{"formula": "Ba2CdO3", "sg": "P-3m1", "xc": "LDA", "cell volume V (6 atoms) [Å³]": 103.5}